Calculated properties

When the tantalum niobium boride TaNbB₄ (space group Pmmm) (m/n superlattice, m = 1, n = 1) is calculated with PBEsol+DMFT, the Sommerfeld constant is 4.728 mJ/(mol K²).